Within r²SCAN, RbMgAlS3 (space group Cmcm) is found to have a hole effective mass along the a axis of 0.43 m₀, a mh* along c of 3.8 m₀ and a hole effective mass along b of 29 m₀.
orthorhombic Pb₆LaO₇Br (space group Cmcm) was studied in r2SCAN+rVV10, where its hole effective mass along the a axis equals 0.97 m₀ and its mh* along c equals 1.1 m₀.
tetragonal BaB₂Se₄ (space group I4/m) was studied in r²SCAN, where its mh* (ab plane) equals 0.82 m₀ and its mh* along c equals 1.1 m₀.
hexagonal YCd₃P₃ (space group P6₃/mmc) was studied in r²SCAN, where its mh* (ab plane) equals 0.34 m₀ and its mh* along c equals 1.3 m₀.
Within r2SCAN+rVV10, monoclinic In₂NpCl₈ (space group C2/m) is found to have a hole effective mass along b of 1.3 m₀ and a hole effective mass along the a axis of 2.2 m₀.
Within r²SCAN, Ac3ScP2N6 (space group P-3m1) is found to have a mh* (ab plane) of 1.7 m₀ and a mh* along c of 1.6 m₀.
Within r2SCAN+rVV10, monoclinic CsYP₂Se₇ (space group C2) is found to have a hole mass mh at 5 degrees from [101] of 1.5 m₀, a hole mass mh at 23 degrees from [10−1] of 2.2 m₀ and a hole effective mass along b of 2.2 m₀.
orthorhombic Cs₄AuCl₃ (space group Cmmm) was studied in r2SCAN+rVV10, where its mh* along c equals 2.0 m₀, its hole effective mass along b equals 7.6 m₀ and its hole effective mass along the a axis equals 17 m₀.
Within r2SCAN+rVV10, monoclinic PuSn₂F₈ (space group C2/m) is found to have a hole mass mh at 10 degrees from [10−1] of 1.1 m₀, a hole effective mass along b of 2.3 m₀ and a hole mass mh at 9 degrees from [101] of 3.1 m₀.
Within r²SCAN, triclinic silicon dioxide (space group P1) is found to have a mh* along c of 3.9 m₀, a mh at 10° to [100] of 22 m₀ and a hole effective mass at 10° from the normal to the ac plane of 28 m₀.
monoclinic CaPu₄O₁₂ (space group C2/m) was studied in r²SCAN, where its hole effective mass along b equals 2.5 m₀ and its hole effective mass along the a axis equals 18 m₀.
Within r²SCAN, orthorhombic Rb₂TcO₄ (space group Pnma) is found to have a hole effective mass along b of 3.0 m₀, a mh* along c of 6.5 m₀ and a hole effective mass along the a axis of 13 m₀.
monoclinic NaAg₂ICl₈ (space group P2/m) was studied in r2SCAN+rVV10, where its hole effective mass along the a axis equals 2.4 m₀ and its hole effective mass along b equals 2.5 m₀.
monoclinic Ca₂CuRh₃O₈ (space group Cm) was studied in r²SCAN, where its mh at 8° to [100] equals 2.5 m₀, its hole effective mass along b equals 5.2 m₀ and its m* of holes at 8° from the normal to (001) equals 11 m₀.
Within r2SCAN+U+rVV10, C4H6FeO6 (space group P212121) is found to have a hole effective mass along b of 48 m₀.
Within r2SCAN+rVV10, orthorhombic Cs₂InSb (space group Amm2) is found to have a mh* along c of 1.1 m₀, a hole effective mass along b of 1.7 m₀ and a hole effective mass along the a axis of 1.7 m₀.
Within r²SCAN, orthorhombic K₂ZnPb (space group Cmcm) is found to have a hole effective mass along the a axis of 0.56 m₀, a mh* along c of 0.72 m₀ and a hole effective mass along b of 2.2 m₀.
monoclinic Pb₅S₂Br₆ (space group C2/m) was studied in r2SCAN+rVV10, where its hole effective mass along the a axis equals 0.88 m₀, its hole effective mass along b equals 1.9 m₀ and its hole effective mass perpendicular to the ab plane equals 36 m₀.
Within r2SCAN+U, monoclinic Na₂NiF₅ (space group C2/c) is found to have an effective hole mass along a direction tilted 3° from the c axis of 7.9 m₀.
orthorhombic Cs₅As₂Cl₂ (space group Cmce) was studied in r2SCAN+rVV10, where its mh* along c equals 21 m₀ and its hole effective mass along b equals 22 m₀.
orthorhombic Rb₅SbS₄Br₂ (space group Amm2) was studied in r2SCAN+rVV10, where its hole effective mass along b equals 2.2 m₀ and its mh* along c equals 3.4 m₀.
delafossite silver aluminum oxide (space group R-3m) was studied in r²SCAN, where its mh* (ab plane) equals 1.3 m₀ and its mh* along c equals 1.5 m₀.
Within r²SCAN, monoclinic Ca₂ZnPN (space group P2₁/m) is found to have a hole effective mass along b of 0.14 m₀, an effective hole mass along a direction tilted 2° from the c axis of 1.1 m₀ and an effective mass of holes at 2° to the bc-plane normal of 2.0 m₀.
NaLi2SbCl6 (space group R3) was studied in r²SCAN, where its mh* (ab plane) equals 4.4 m₀.
Within r²SCAN, monoclinic Ca₂TiO₄ (space group P2₁/c) is found to have a mh at 2° to [100] of 3.0 m₀, a hole effective mass along b of 15 m₀ and a m* of holes at 2° from the normal to (001) of 20 m₀.
Within r²SCAN, trigonal Rb₃Ag₂CeF₉ (space group P-3m1) is found to have a mh* (ab plane) of 20 m₀.
Within r2SCAN+rVV10, monoclinic antimony pentafluoride (space group C2/c) is found to have a hole mass mh at 6 degrees from [10−1] of 4.5 m₀.
triclinic CaZnSi₃O₈ (space group P-1) was studied in r²SCAN, where its hole mass mh at 3 degrees from [1−10] equals 3.0 m₀ and its hole mass mh at 12 degrees from [110] equals 9.8 m₀.
Within r2SCAN+rVV10, C21H14BrFO2S (space group P-1) is found to have a mh at 3° to [100] of 2.0 m₀ and a m* of holes at 17° from the normal to (001) of 6.2 m₀.
Within r2SCAN+U, Mo2O3 (space group R-3c) is found to have a mh* (ab plane) of 4.0 m₀ and a mh* along c of 2.8 m₀.
Within r2SCAN+rVV10, orthorhombic tin sesquiselenide (space group Pnma) is found to have a hole effective mass along the a axis of 0.43 m₀, a hole effective mass along b of 0.83 m₀ and a mh* along c of 1.3 m₀.
Within r2SCAN+rVV10, orthorhombic K₃Na₂I₅ (space group Immm) is found to have a hole effective mass along the a axis of 1.9 m₀, a hole effective mass along b of 2.2 m₀ and a mh* along c of 6.7 m₀.